At the r2SCAN+rVV10 level, the PtAl(111)/ZrSiO4(100) interface shows a shortest nearest-neighbour distance across the interface of 1.83 Å and an interface dipole of 0.20 eV.

At the r2SCAN+rVV10 level, the NbSe2(0001)/fcc Co(100) interface shows a shortest nearest-neighbour distance across the interface of 2.36 Å.